Calculated properties

beta-lithium gallium oxide, (120) facet / r2SCAN+rVV10 / surface energy σ: 1.60 J/m²
orthorhombic OsSc$_2$Ra (space group No. 63), (010) facet / r²SCAN / surface energy σ: 0.29 J/m²
NiNbGe2 (space group P4/nmm), (100) surface, 11.0 Å film / HSE12s (remark: doubtful: it includes the strain energy of another functional's geometry) / surface energy σ: 1.93 J/m²
rhombohedral ordered MgTe$_{0.25}$Se$_{0.75}$ (space group No. 160), (11-23) facet / r²SCAN / surface energy σ: 0.59 J/m²
tetragonal Cu$_2$Mg$_4$La (space group No. 136), (001) facet / r²SCAN / surface energy σ: 1.03 J/m²
rhombohedral Cr$_3$N$_2$ (space group No. 167), (01-12) facet, outermost layer half a plane of Cr, subsurface N / r²SCAN / surface energy σ: 1.94 J/m²
tetragonal La$_2$NTe (space group No. 129), (100) facet, thickness t = 9.4 Å / r2SCAN+D3(BJ) (remark: doubtful: it includes the strain energy of another functional's geometry) / surface energy σ: 0.84 J/m²
hexagonal Mo$_3$NaSe$_3$ (space group No. 176), (12-30) facet / r2SCAN+rVV10 (remark: perhaps lowered by a distortion) / surface energy σ: 0.36 J/m²
tetragonal Nb$_8$Ta (space group No. 139), (301) facet / r²SCAN / surface energy σ: 2.26 J/m²
hexagonal Ga$_3$Co$_2$RhZr$_3$ (space group No. 189), (10-10) facet, thickness t = 18.0 Å / HSEsol (remark: doubtful: it includes the strain energy of another functional's geometry) / surface energy σ: 2.43 J/m²
rhombohedral VTiO$_3$ (space group No. 148), (0001) facet / r²SCAN / surface energy σ: 1.55 J/m²
orthorhombic AlCoFe$_{14}$ (space group No. 65), (111) facet / r²SCAN / surface energy σ: 2.48 J/m²
LaNiZn (space group P-62m), (11-20) surface, no spin / r²SCAN / surface energy σ: 1.09 J/m²
monoclinic BaSb$_2$ (space group No. 11), (100) facet, outermost layer Ba, subsurface Sb / r2SCAN+rVV10 / surface energy σ: 0.64 J/m²
Sr3Ca9N8 (space group R-3), (0001) surface / r2SCAN+U / surface energy σ: 0.71 J/m²
orthorhombic GaTi$_2$GeC (space group No. 62), (100) facet / r²SCAN / surface energy σ: 1.47 J/m²
triclinic C$_{12}$H$_{24}$MgO$_2$ (space group No. 2), (111) facet, outermost layer H (out of H$_6$C$_3$), subsurface H, H$_2$C (out of H$_8$C$_5$), H$_6$C$_4$ (out of H$_8$C$_5$), H, H$_5$C$_3$ (out of H$_6$C$_3$) and HO / r2SCAN+rVV10 / surface energy σ: 0.38 J/m²
W7Ni6 (space group R-3m), (10-11) surface, 8.1 Å film / GGA-PBEsol / surface energy σ: 3.31 J/m²
orthorhombic AgRbH$_2$Br$_4$ (space group No. 23), (010) facet, thickness t = 12.1 Å / r2SCAN+D3(BJ)-ATM (remark: doubtful: the cells may differ in a second way, such as a distortion that only some of them made, so their differences needn't come from the stated change) / surface energy σ: 0.14 J/m²
orthorhombic NiTi$_2$ (space group No. 63), (110) facet, thickness t = 8.5 Å / MEAM (force field) / surface energy σ: 2.46 J/m²
monoclinic Ba$_2$UO$_{10}$P$_2$ (space group No. 12), (100) facet, outermost layer O, subsurface Ba / r²SCAN / surface energy σ: 0.51 J/m²
cubic V$_2$TiO$_4$ (space group No. 227), (100) facet / r2SCAN+U / surface energy σ: 1.78 J/m²
monoclinic ScSe$_3$ (space group No. 11), (102) facet / r2SCAN+rVV10 / surface energy σ: 0.33 J/m²
tetragonal InPd$_2$Er$_2$ (space group No. 127), (110) facet, outermost layer half a plane of In, subsurface Er / r²SCAN / surface energy σ: 1.41 J/m²